{"compound": "Zn2SiO4", "space_group": "Fd-3m", "system": "(310) surface", "method": "r2SCAN", "specific surface energy [J m⁻²]": 1.25}
{"compound": "Al2 Ca3 Te6", "space_group": "R3, no. 146", "method": "MACE-MPA-0 (machine-learned potential)", "elastic stiffness constant C44 [GPa]": 10.63, "Hill-averaged Poisson ratio": 0.248, "longitudinal acoustic velocity (polycrystalline average) [km/s]": 2.848, "isotropic aggregate VS [km/s]": 1.649, "Debye temperature from elastic constants [K]": 161.2}
{"compound": "RaBAsO5", "space_group": "P3121", "method": "HSE06", "calculated smallest direct band-gap energy Eg,dir [eV]": 5.70, "calculated E_gap with SO coupling [eV]": 5.70, "calculated direct band gap with SOC [eV]": 5.70}
{"compound": "PrGeBi", "space_group": "Cmcm", "method": "r2SCAN+rVV10", "shear modulus [GPa]": 41, "Young's modulus E [GPa]": 103}
{"compound": "GaSe2", "space_group": "P-1", "system": "sheet, 2 layers", "method": "r2SCAN+D3(BJ)", "surface electron affinity (EA) [eV]": 3.97}
{"compound": "Al2 Au1 Pd8", "space_group": "Immm, no. 71", "method": "r2SCAN", "formation energy per atom [eV/atom]": -0.47}
{"compound": "P63mc AlN(11-20) on Cmcm Ta3N5(110)", "method": "r2SCAN+rVV10 with HSE06 band edges", "valence band offset of AlN with respect to Ta3N5 [eV]": -0.572, "conduction band offset of AlN with respect to Ta3N5 [eV]": 2.84}
{"compound": "C24H12Br2F8N6O2", "space_group": "P-1, no. 2", "method": "r2SCAN+rVV10", "formation energy per atom [eV/atom]": -0.24}
{"compound": "Al9 Mo1 Nb1 Ta1", "space_group": "Fmm2, no. 42", "system": "neutral aluminum vacancy (next to 8 Al, 2 Mo and 2 Ta), cell size N_atoms = 36", "method": "r2SCAN", "electronic density of states near the Fermi level (within about 0.4 eV) [states/eV per atom]": 0.179}
{"compound": "Cl4 K2 Na1 Rb1", "space_group": "P2/m, no. 10", "method": "PET-MAD-S 1.6 (machine-learned potential)", "softest optical mode frequency at q = 0 (negative if unstable) [cm^-1]": 56.45}
{"compound": "AlInP2(100) [zincblende (110)]/CsCuO(110) interface", "method": "r2SCAN+rVV10 with HSE06 band edges", "valence band offset of AlInP2 with respect to CsCuO [eV]": -0.85, "conduction band offset of AlInP2 with respect to CsCuO [eV]": -0.85}
{"compound": "Cmcm YSi(010) on P4/mmm Ca3BN3(100)", "method": "r2SCAN+rVV10", "remark": "this method failed a lab check: work of separation", "work of separation (WoS) [J m⁻²]": 1.20}
{"compound": "K2 Na1 Ta1 Te4", "space_group": "I-42m, no. 121", "method": "r2SCAN+rVV10", "Te 5p PDOS per atom integrated over occupied states": 4.7, "Te 5p-band center vs. VBM (occupied states) [eV]": -1.67}
{"compound": "Cu2 Se4 Si1 Zn1", "space_group": "P-42m, no. 111", "system": "interstitial hydrogen atom", "method": "r2SCAN, against HSE06's band edges", "defect donor level below the conduction band edge [eV]": 0.46, "acceptor CTL w.r.t. VBM [eV]": 0.71, "deepest defect level measured from the nearest band edge [eV]": 0.46, "defect formation energy of interstitial hydrogen in the +1 charge state for EF at the top of the valence band [eV]": 1.19}
{"compound": "Ga1 In1 Pd2 Sr1", "space_group": "P4/nmm, no. 129", "method": "r2SCAN", "mean Bader charge on strontium atoms [e]": 1.43, "mean Bader charge on palladium atoms [e]": -0.91, "mean Bader charge on indium atoms [e]": 0.20, "mean Bader charge on gallium atoms [e]": 0.21}
{"compound": "Ga1 K1 Sb4", "space_group": "Pnma, no. 62", "method": "r2SCAN+rVV10", "shear modulus [GPa]": 19, "Young's modulus E [GPa]": 45}
{"compound": "Bi1 Ca1 Gd1 O6 Ra1", "space_group": "C2/c, no. 15", "method": "r2SCAN", "E_above_hull [meV per atom]": 64, "atomization energy per atom [eV/atom]": 5.23, "mass per unit volume [g/cc]": 7.76, "formation enthalpy with spin-orbit coupling [eV/atom]": -2.491}
{"compound": "Au1 Ba4 C2 Li1 O10", "space_group": "I-42m, no. 121", "method": "PBEsol", "Debye temperature from elastic constants [K]": 320.7}
{"compound": "Mg2 O3 Zn1", "space_group": "I4/mmm, no. 139", "system": "uniaxially strained by -2.4% along [110]", "method": "AM05", "energy difference ΔE with respect to the unstrained lattice [meV per atom]": 4.443, "uniaxial stress (tension positive) [GPa]": -6.291}
{"compound": "Ba3 O9 Sr1 Te2", "space_group": "P-3m1, no. 164", "method": "HSE06", "calculated E_gap with SO coupling [eV]": 0.00}
{"compound": "ZnSiS3", "space_group": "R-3", "method": "GW (G0W0@r2SCAN)", "calculated minimum vertical band gap [eV]": 3.115}
{"compound": "Zn2Si2SbAs3", "space_group": "C2", "method": "r2SCAN+rVV10", "bulk modulus [GPa]": 73}
{"compound": "ScNiAl4", "space_group": "Cmcm", "method": "r2SCAN", "formation energy per atom [eV/atom]": -0.53}
{"compound": "B8 Cu1 Dy2 O16", "space_group": "P21/c, no. 14", "system": "temperature: 300 K", "method": "r2SCAN", "lattice thermal conductivity along the a axis within a single 100 nm grain [W/(m K)]": 4.9, "lattice contribution to the thermal conductivity along b within one grain of size 100 nm [W/(m K)]": 2.6, "κL along c in a single 100 nm grain [W/(m K)]": 2.4}
{"compound": "Ca1 Pd1 Te1", "space_group": "P63/mmc, no. 194", "system": "conduction electrons", "method": "HSE06 with spin–orbit coupling", "(S²σ/τ)_max at T = 300 K [×10¹⁰ W/(m K² s)]": 23, "(S²σ/τ)_max at T = 600 K [×10¹⁰ W/(m K² s)]": 71, "(S²σ/τ)_max at T = 900 K [×10¹⁰ W/(m K² s)]": 120}
{"compound": "tetragonal MoGe2", "system": "strained +3% in shear between [001] and [100]", "method": "rVV10", "calculated band-gap energy [eV]": 0.00, "experimental value": "unstrained MoGe2 (phase not stated): band gap = 0 eV (metallic, no gap)"}
{"compound": "La1 Ni6 Zn6", "space_group": "Immm, no. 71", "method": "r2SCAN", "nearest-neighbour bond length d(Ni–Zn) [Å]": 2.44, "closest Ni–Ni contact distance [Å]": 2.46, "closest Zn–Zn contact distance [Å]": 2.52, "nearest-neighbour bond length d(La–Zn) [Å]": 2.89}
{"compound": "C5H4ClN2O2Rh", "space_group": "P21/c", "method": "r2SCAN+rVV10", "calculated smallest direct band-gap energy Eg,dir [eV]": 1.62}
{"compound": "Au1 In1 Te2", "space_group": "P-4m2, no. 115", "method": "r2SCAN+rVV10", "density of states at the Fermi energy including spin-orbit interaction [per eV per atom]": 0.005}
{"compound": "Na3Ag2SbO6", "space_group": "C2/m", "method": "r2SCAN shifted to the HSE06 gap", "calculated absorption threshold measured from the band-gap energy [eV]": 0.11, "direct absorption onset at α = 10 μm⁻¹ [eV]": 2.08, "ideal solar conversion efficiency of a 0.5 micron thick PV cell without phonon-assisted absorption [%]": 19.7}
{"compound": "Mn3RhAl4", "space_group": "P2/m", "method": "r2SCAN", "elastic stiffness constant C46 [GPa]": -9.8}
{"compound": "O5 P1 Ta1", "space_group": "Pnma, no. 62", "system": "holes", "method": "r2SCAN with spin–orbit coupling", "(S²σ/τ)_max at T = 300 K [×10¹⁰ W/(m K² s)]": 16, "(S²σ/τ)_max at T = 600 K [×10¹⁰ W/(m K² s)]": 22, "(S²σ/τ)_max at T = 900 K [×10¹⁰ W/(m K² s)]": 25}